DFT results

With r2SCAN+D3(BJ), we obtain for tetragonal S3SeTa8 (I4mm) a ρ_calc of 12.95 g cm⁻³, a nearest-neighbor distance averaged over all atoms of 2.602 Å, a lattice parameter along the a axis of 4.697 Å, a c-axis lattice parameter of 18.86 Å, an average nearest-neighbor distance around Se (CN = 5) of 2.698 Å and an average nearest-neighbor distance around S (CN = 5) of 2.562 Å.
With r2SCAN, we obtain for hexagonal CuGe (P6_3/mmc) a maximum phonon energy of 35 meV.
With r2SCAN, we obtain for triclinic Br5I14IrNa2O14Y14 (P-1) an average volume per atom of 26 A^3/atom.
With HSE03, we obtain for a neutral Pt vacancy (site 1 of 5) in Mg4Pt5Sn6 (Cm) (45-atom cell) an electronic DOS in a window of about ±0.4 eV centered on the Fermi energy of 0.341 states/eV per atom.
Calculations on monoclinic KNbO6Sc2 (C2/m) with r2SCAN+D3(BJ) (remark: doubtful: it includes the strain energy of another functional's geometry) yield a formation energy from the elements of -3.2 eV per atom.
With r2SCAN + spin-orbit coupling, we obtain for monoclinic Br4Y (C2/m) a VB spin splitting of 0.00 meV, an α (VB spin splitting) of 0.00 eV Å, a conduction-band spin splitting of 0.00 meV and a conduction-band spin-splitting coefficient α of 0.00 eV Å.
Calculations on monoclinic La3Pd4Zn2 (C2/m) with r2SCAN yield an elastic constant C44 of 12.3 GPa, an elastic constant C55 of 24.5 GPa, an elastic constant C66 of 18.3 GPa, an elastic constant C15 of -12.0 GPa, an elastic constant C25 of -12.5 GPa and an elastic constant C35 of -11.9 GPa.
Calculations on the Al(Si) defect in trigonal BaMgO8Si2Sr2 (P-3m1) (under the most favorable growth conditions for the defect) with r2SCAN with HSE06 band edges yield a defect formation energy E^f for a mid-gap Fermi level of -0.42 eV.
With r2SCAN with HSE06 band edges, we obtain for Al on Dy's site in Dy2O3 (Ia-3) (site 8a at 0 0 0) (remark: further charges may be stable) a luminescence band width at 300 K for capture of an electron by the defect with charge +1 of 0.72 eV.
Calculations on the V(K) defect in rhombohedral Au3K3Sb2 (R-3m) (Wyckoff 6c, x = 0, y = 0, z = 0.42, in the chemical potential limit that most favors the defect) with r2SCAN+rVV10 with HSE06 band edges yield a defect formation energy E^f for a mid-gap Fermi level of 0.58 eV.
With r2SCAN, we obtain for trigonal Al2BP3 (P3m1) (+2% strain applied along the [0001] axis) (remark: without LO-TO splitting) a highest-frequency Γ mode without LO–TO splitting of 690 1/cm.
With r2SCAN, we obtain for tetragonal As2Cr2Sr(101) (I4/mmm) (outermost layer a half layer of Sr, subsurface Cr) an E_surf of 1.2 J/m².